crystal, symmetry, theory, unscreened Drude plasma frequency ħω_p [eV], lowest unscreened intraband plasma energy over electric-field directions [eV], lowest bulk plasmon energy [eV], solar absorptance α_s (opaque) [%], luminous transmittance of a 10 nm thick film [%], hyperbolic window width [eV]
SrCaAuSi3, Fmmm, r2SCAN meta-GGA, 1.94, 1.53, 13.19, 58, 25, 0.00